r²SCAN run on YMgZn (P63/mmc) finished: energy above hull = 21 meV/atom, cohesive energy = 2.73 eV/atom, states at Fermi level = 0.58 per eV per atom, unenhanced Sommerfeld coefficient = 4.11 mJ/(mol K²), density = 4.44 g/cm³
r²SCAN run on Sc2Ru3Ga (R-3m) finished: energy above hull = 42 meV/atom, cohesive energy = 5.46 eV/atom, states at Fermi level = 0.62 per eV per atom, unenhanced Sommerfeld coefficient = 8.76 mJ/(mol K²), density = 7.81 g/cm³
r²SCAN run on monoclinic Co3NiP4 (Pm) finished: energy above hull = 51 meV/atom, cohesive energy = 4.51 eV/atom, states at Fermi level = 0.47 per eV per atom, unenhanced Sommerfeld coefficient = 8.80 mJ/(mol K²), density = 6.50 g/cm³
r²SCAN run on orthorhombic FeNiCuGe2 (Pmma) finished: energy above hull = 40 meV/atom, cohesive energy = 4.28 eV/atom, states at Fermi level = 0.39 per eV per atom, unenhanced Sommerfeld coefficient = 4.60 mJ/(mol K²), density = 8.18 g/cm³
r²SCAN run on Y3Mg3PtCuAl (P-6) finished: energy above hull = 10 meV/atom, cohesive energy = 3.94 eV/atom, states at Fermi level = 0.73 per eV per atom, unenhanced Sommerfeld coefficient = 15.48 mJ/(mol K²), density = 5.19 g/cm³, formation energy with spin-orbit coupling = -0.527 eV/atom
r²SCAN run on tetragonal Y3In (I4/mmm) finished: energy above hull = 62 meV/atom, cohesive energy = 4.00 eV/atom, states at Fermi level = 0.70 per eV per atom, unenhanced Sommerfeld coefficient = 6.64 mJ/(mol K²), density = 5.46 g/cm³
r2SCAN+rVV10 run on tetragonal La2Y4Sb3N2 (I4/mmm) finished: energy above hull = 85 meV/atom, cohesive energy = 5.46 eV/atom, states at Fermi level = 0.52 per eV per atom, unenhanced Sommerfeld coefficient = 13.4 mJ/(mol K²), density = 6.08 g/cm³, formation energy with spin-orbit coupling = -1.483 eV/atom
r²SCAN run on tetragonal ScHfRuGa (P4mm) finished: energy above hull = 93 meV/atom, cohesive energy = 5.56 eV/atom, states at Fermi level = 0.29 per eV per atom, unenhanced Sommerfeld coefficient = 2.68 mJ/(mol K²), density = 9.33 g/cm³, formation energy with spin-orbit coupling = -0.683 eV/atom
r²SCAN run on Au5Zn (Cmmm) finished: energy above hull = 10 meV/atom, cohesive energy = 3.19 eV/atom, states at Fermi level = 0.30 per eV per atom, unenhanced Sommerfeld coefficient = 4.20 mJ/(mol K²), density = 17.12 g/cm³, formation energy with spin-orbit coupling = -0.094 eV/atom
r²SCAN run on AlTa6C3S6 (C2/m) finished: energy above hull = 23 meV/atom, cohesive energy = 6.77 eV/atom, states at Fermi level = 0.25 per eV per atom, unenhanced Sommerfeld coefficient = 9.3 mJ/(mol K²), density = 9.13 g/cm³, formation energy with spin-orbit coupling = -1.024 eV/atom
r²SCAN run on BaPt (P63/mmc) finished: energy above hull = 0.0 meV/atom, cohesive energy = 4.75 eV/atom, states at Fermi level = 0.25 per eV per atom, unenhanced Sommerfeld coefficient = 1.16 mJ/(mol K²), density = 9.05 g/cm³, formation energy with spin-orbit coupling = -0.841 eV/atom
r²SCAN run on cubic MgCuAg2 (Fm-3m) finished: energy above hull = 79 meV/atom, cohesive energy = 2.88 eV/atom, states at Fermi level = 0.29 per eV per atom, unenhanced Sommerfeld coefficient = 2.72 mJ/(mol K²), density = 7.93 g/cm³
r²SCAN run on Mg2Pd9Pt (P4/mmm) finished: energy above hull = 26 meV/atom, cohesive energy = 4.16 eV/atom, states at Fermi level = 1.21 per eV per atom, unenhanced Sommerfeld coefficient = 34.3 mJ/(mol K²), density = 11.03 g/cm³, formation energy with spin-orbit coupling = -0.325 eV/atom
r²SCAN run on monoclinic Li3PaPu2Se6 (C2/m) finished: energy above hull = 14 meV/atom, cohesive energy = 4.42 eV/atom, states at Fermi level = 0.70 per eV per atom, unenhanced Sommerfeld coefficient = 19.7 mJ/(mol K²), density = 6.84 g/cm³, formation energy with spin-orbit coupling = -1.669 eV/atom
r²SCAN run on BaSrMg2 (P4/mmm) finished: energy above hull = 39 meV/atom, cohesive energy = 1.86 eV/atom, states at Fermi level = 0.79 per eV per atom, unenhanced Sommerfeld coefficient = 7.48 mJ/(mol K²), density = 2.89 g/cm³
r²SCAN run on CaNi2Ga (P63/mmc) finished: energy above hull = 6 meV/atom, cohesive energy = 3.93 eV/atom, states at Fermi level = 0.59 per eV per atom, unenhanced Sommerfeld coefficient = 5.60 mJ/(mol K²), density = 5.31 g/cm³
r²SCAN run on tetragonal Sc2MgGa2 (P4/mbm) finished: energy above hull = 0.0 meV/atom, cohesive energy = 3.66 eV/atom, states at Fermi level = 0.63 per eV per atom, unenhanced Sommerfeld coefficient = 7.45 mJ/(mol K²), density = 4.24 g/cm³
r2SCAN+rVV10 run on monoclinic Ba6Sb2I3Br (C2/m) finished: energy above hull = 20 meV/atom, cohesive energy = 3.76 eV/atom, states at Fermi level = 0.40 per eV per atom, unenhanced Sommerfeld coefficient = 11.4 mJ/(mol K²), density = 5.00 g/cm³, formation energy with spin-orbit coupling = -1.687 eV/atom
r²SCAN run on hexagonal SrPd6SiAs3 (P-6m2) finished: energy above hull = 62 meV/atom, cohesive energy = 4.23 eV/atom, states at Fermi level = 0.57 per eV per atom, unenhanced Sommerfeld coefficient = 14.9 mJ/(mol K²), density = 8.80 g/cm³
r²SCAN run on monoclinic YCu2Ga3 (C2/m) finished: energy above hull = 34 meV/atom, cohesive energy = 3.84 eV/atom, states at Fermi level = 0.26 per eV per atom, unenhanced Sommerfeld coefficient = 3.72 mJ/(mol K²), density = 7.11 g/cm³
r²SCAN run on tetragonal VPt2Ag (P4/mmm) finished: energy above hull = 46 meV/atom, cohesive energy = 5.14 eV/atom, states at Fermi level = 0.73 per eV per atom, unenhanced Sommerfeld coefficient = 6.84 mJ/(mol K²), density = 14.93 g/cm³, formation energy with spin-orbit coupling = -0.399 eV/atom
r²SCAN run on orthorhombic ZrNbAs (Pnma) finished: energy above hull = 0.0 meV/atom, cohesive energy = 5.99 eV/atom, states at Fermi level = 0.46 per eV per atom, unenhanced Sommerfeld coefficient = 3.27 mJ/(mol K²), density = 7.85 g/cm³
r2SCAN+U run on monoclinic MnCrO4 (manganese chromate) (P2/c) finished: energy above hull = 46 meV/atom, states at Fermi level = 0.10 per eV per atom, unenhanced Sommerfeld coefficient = 1.32 mJ/(mol K²), density = 5.10 g/cm³
r²SCAN run on hexagonal Hf3Ir2Zn3 (P-62m) finished: energy above hull = 111 meV/atom, cohesive energy = 5.30 eV/atom, states at Fermi level = 0.49 per eV per atom, unenhanced Sommerfeld coefficient = 9.12 mJ/(mol K²), density = 13.02 g/cm³, formation energy with spin-orbit coupling = -0.579 eV/atom